Simulation summary

HfZrO4 (HZO) (P2_1/c); r2SCAN; cell volume V (12 atoms): 152.5 Å³
Ga6P3SbAs2 (Cm); r2SCAN; cell volume V (Z = 2): 537.1 Å³
intermetallic Sc2PdCu2 (I4/mmm); HISS; cell volume V (Z = 2): 163.6 Å³
cesium potassium uranium oxide Cs2K8U5O20 (Pmmn); r²SCAN+rVV10; cell volume V: 1270 Å³; number of formula units Z: 2
lithium zinc carbide LiZnC12 (P6/mmm); GFN1-xTB (tight binding); cell volume V (Z = 1): 159.5 Å³
Be3Zn5S7Se (P3m1); PET-MAD-S 1.6 (machine-learned potential); cell volume V: 288.3 Å³; number of formula units Z: 1
SrRhSn3 (I4mm); r2SCAN; cell volume V (Z = 2): 257.0 Å³
intermetallic AuCu5Ga2 (I4/mmm); r²SCAN+SOC; cell volume V: 208.5 Å³; number of formula units Z: 2
intermetallic KRb3Bi8 (P-4m2); PBEsol; cell volume V: 429.0 Å³; number of formula units Z: 1; volume per atom: 35.75 Å³
intermetallic CoPd (Pm-3m); PBEsol; cell volume V (2 atoms): 25.83 Å³
C10H15ClCuN2O2S (P-1); r²SCAN+rVV10; cell volume V: 604.2 Å³; number of atoms in the cell: 64
luzonite AlGa3As4 (P-43m); PBEsol+D3(BJ); cell volume V: 180.5 Å³; number of formula units Z: 1
RbIrF6 (rubidium hexafluoroiridate(V)) (P-1); r2SCAN; cell volume V: 126.2 Å³; number of formula units Z: 1; volume per atom: 15.78 Å³
BaSnSeO6 (P312); PBEsol; cell volume V: 133.3 Å³; number of atoms in the cell: 9
rock-salt tantalum carbide; r2SCAN; cell volume V (8 atoms): 88.88 Å³
cesium chromium sulfide Cs4Cr2S5 (Cm); PBEsol; cell volume V (Z = 2): 850.1 Å³
strontium gallium nitride SrGaN (P4/nmm); r2SCAN; cell volume V (Z = 2): 112.2 Å³
strontium lanthanum iodide Sr2LaI7 (P2_1/m); r²SCAN+rVV10; cell volume V: 903.0 Å³; number of formula units Z: 2
silver oxide Ag3O (P-31m); r2SCAN; cell volume V (Z = 2): 121.9 Å³
scandium gallium nitride Sc3Ga2N5 (C2/m); PET-OMAD-S (machine-learned potential); cell volume V: 210.6 Å³; number of formula units Z: 2
HgRh2Se4 (Fd-3m); r2SCAN; cell volume V: 1231 Å³; number of formula units Z: 8
barium aluminum indium germanide BaAlIn2Ge (Imm2); PET-OMat-S (machine-learned potential); cell volume V (Z = 2): 278.0 Å³
FeV(BO3)2 (P2/c); r²SCAN+U; cell volume V: 180.0 Å³; number of formula units Z: 2; volume per atom: 9.000 Å³
intermetallic TaRh5 (Cmmm); SG4; cell volume V (12 atoms): 168.4 Å³; volume per atom: 14.04 Å³
Ti2GeN (P6_3/mmc); r2SCAN; cell volume V (Z = 2): 102.3 Å³
strontium tin germanide SrSn2Ge2 (P-3m1); LDA; cell volume V (5 atoms): 132.3 Å³
Na2Ga2S3Se (R3m); rVV10; cell volume V (hexagonal axes, 24 atoms): 636.5 Å³; volume per atom: 26.52 Å³
FeF2 (iron(II) fluoride) (I4/mmm); PBEsol; cell volume V: 63.34 Å³; number of formula units Z: 2; volume per atom: 10.56 Å³
SnPBr (P4_1); PBEsol; cell volume V (Z = 4): 343.7 Å³
LiBiS3 (R-3c); PBEsol (remark: doubtful: it relaxed to a cell whose proportions differ from the given one's by over 8%); cell volume V (hexagonal axes): 656.7 Å³; number of atoms in the cell: 30
LuAlO3 (LuAP) (R-3c); PBE; cell volume V (hexagonal axes): 301.4 Å³; number of atoms in the cell: 30
zirconium molybdenum oxide ZrMoO4 (P2/c); r²SCAN+rVV10; cell volume V (Z = 2): 142.8 Å³